When rutile-type copper difluoride [P4_2/mnm] is calculated with DFT (r2SCAN), the density of states within about 0.2 eV of the Fermi level is 0.876 states/eV per atom. When the xenotime ytterbium(III) phosphate (1 1 0) surface (terminated by 2 O, with YbP beneath) is calculated with DFT (r2SCAN), the tensile surface stress averaged over directions is 1.7 N/m.